DFT results

Task: estimate the r²SCAN result for La₃ScAl₂O₉ (P3̄m1, trigonal).
Answer: shortest Al–O distance 1.86 Å, shortest Sc–O distance 2.03 Å and shortest La–O distance 2.70 Å

Task: estimate the LAK result for SrNbPS₂ (P4/mmm, tetragonal).
Answer: volume 23.5 Å3/atom

Task: estimate the r²SCAN result for CePaN₂Te (I4mm, tetragonal).
Answer: avg. Bader charge (Ce) 1.84 e, avg. Bader charge (Pa) 2.43 e, avg. Bader charge (N) -1.55 e and avg. Bader charge (Te) -1.16 e

Task: estimate the r²SCAN result for Li₂NiPdCd₂In₂ (P4̄m2, tetragonal).
Answer: avg. Bader charge (Li) 0.85 e, avg. Bader charge (Ni) -0.54 e, avg. Bader charge (Pd) -0.89 e, avg. Bader charge (Cd) -0.10 e and avg. Bader charge (In) -0.04 e

Task: estimate the r²SCAN result for Pd₄Pt₄Zn (I4/mmm, tetragonal).
Answer: volume 14.9 Å3/atom

Task: estimate the r2SCAN+U result for Bi2FeHfO6 (P21/c).
Answer: effective mass of electrons at an angle of 6° to the crystallographic c axis 0.62 m₀, conduction-band effective mass 6° off the bc-plane normal 1.6 m₀ and effective electron mass in the b direction 2.4 m₀

Task: estimate the r²SCAN result for the (110) surface of V5NiRh2 (P-4m2).
Answer: WF 4.14 eV

Task: estimate the r²SCAN result for Sc₂Ir₂O₇ (Fd3̄m, cubic).
Answer: shear modulus μ 99 GPa and tensile modulus 259 GPa